## La2Ir4GaAs3 (P-4m2)
r2SCAN results
conventional cell volume: 185.8 Å³
number of atoms in the cell: 10

## Ga2NSb (P3m1)
HISS results
conventional cell volume: 297.0 Å³
number of atoms in the cell: 16

## MnGa4 (Im-3m)
AM05 results
conventional cell volume: 167.8 Å³
number of formula units Z: 2

## Na2Ca3AgSb3 (Amm2)
HSE06 results
conventional cell volume: 495.9 Å³
number of atoms in the cell: 18

## VPt (P4/mmm)
MACE-MPA-0 (machine-learned potential) results
conventional cell volume: 28.50 Å³
number of atoms in the cell: 2

## rutile tin dioxide
PBEsol results
conventional cell volume: 73.29 Å³
number of formula units Z: 2

## FeAl (Pm-3m)
PBE results
conventional cell volume: 23.79 Å³
number of atoms in the cell: 2

## ZnAlReN4 (I-4)
HSE06 results
conventional cell volume: 186.2 Å³
number of atoms in the cell: 14

## MnGe2Te4 (R-3m)
r²SCAN+U+rVV10 results
conventional cell volume (hexagonal axes): 572.9 Å³
number of atoms in the cell: 21
volume per atom: 27.28 Å³

## Zr2Pt3Pd3 (Pmmm)
PBEsol results
conventional cell volume (8 atoms): 126.2 Å³

## Ga4P2AsSb (Amm2)
PBE results
conventional cell volume: 379.7 Å³
number of formula units Z: 2
volume per atom: 23.73 Å³

## MgCuGe2O4 (Pm)
PBE results
conventional cell volume (8 atoms): 133.4 Å³
volume per atom: 16.68 Å³

## R-phase bismuth ferrite
MACE-MPA-0 (machine-learned potential) results
conventional cell volume (hexagonal axes, 30 atoms): 394.0 Å³

## Sr3Mo2Se7 (I4/mmm)
PBEsol results
conventional cell volume: 611.4 Å³
number of formula units Z: 2

## SrCeN2 (Pmm2)
r2SCAN results
conventional cell volume (20 atoms): 346.8 Å³
volume per atom: 17.34 Å³

## cubic barium zirconate (Pm-3m)
MACE-MPA-0+D3(BJ) (machine-learned potential) results
conventional cell volume (Z = 1): 75.86 Å³
volume per atom: 15.17 Å³

## 3R-ScAgO2
PBEsol results
conventional cell volume (hexagonal axes, Z = 3): 162.3 Å³

## BiSeBr (Pnma)
r²SCAN+rVV10 results
conventional cell volume: 363.2 Å³
number of formula units Z: 4
volume per atom: 30.27 Å³

## Nb2NiRh (I4/mmm)
r2SCAN results
conventional cell volume: 118.8 Å³
number of formula units Z: 2

## Ta2O5 (tantalum pentoxide) (Cmmm)
r2SCAN results
conventional cell volume: 193.1 Å³
number of formula units Z: 2
volume per atom: 13.79 Å³

## Al4PAs2Sb (Amm2)
vdW-DF2 results
conventional cell volume (16 atoms): 419.8 Å³

## MgMn4GeAs2 (Aem2)
r2SCAN results
conventional cell volume: 652.5 Å³
number of formula units Z: 4

## ZrSnS4 (C2/m)
PBE+D3(BJ) results
conventional cell volume (Z = 4): 533.9 Å³

## Li6PbO5 (I4mm)
MACE-MPA-0 (machine-learned potential) results
conventional cell volume: 250.2 Å³
number of formula units Z: 2

## Y5P (R-3m)
optPBE-vdW results
conventional cell volume (hexagonal axes): 549.3 Å³
number of formula units Z: 3

## Bi4Ti3O12 (Cc)
r2SCAN results
conventional cell volume: 977.4 Å³
number of formula units Z: 4
volume per atom: 12.86 Å³

## Mn7Co5O16 (C2)
PBE+U results
conventional cell volume (Z = 2): 598.6 Å³

## BaVTeO6 (P-31c)
r²SCAN+U results
conventional cell volume (Z = 2): 268.6 Å³

## Heusler Ru2HfSn (Fm-3m)
optB88-vdW results
conventional cell volume: 266.9 Å³
number of formula units Z: 4
volume per atom: 16.68 Å³

## LiMnCrO4 (Pmc2_1)
r²SCAN+U results
conventional cell volume (14 atoms): 132.3 Å³
volume per atom: 9.450 Å³

## Ni2CdZnSe4 (I-42m)
PBEsol results
conventional cell volume: 340.5 Å³
number of formula units Z: 2

## SrCu2Sb2 (P4/nmm)
PET-OMAD-S (machine-learned potential) results
conventional cell volume (10 atoms): 217.4 Å³